Computed values

Q: What does DFT-PBEsol give for Ti₃Mo₃AgCu [R3]?
A: The cell volume (hexagonal axes, Z = 3) is 363.5 Å³.

Q: What does DFT-PBEsol give for Cd2SeTe [R3m]?
A: The cell volume (hexagonal axes) is 373.9 Å³ and the number of formula units Z is 3.

Q: What does r2SCAN+SOC give for TiTaGe₂ [Pmmm]?
A: The cell volume (4 atoms) is 65.20 Å³.

Q: What does TM give for WPt [Pmma]?
A: The cell volume (4 atoms) is 60.61 Å³.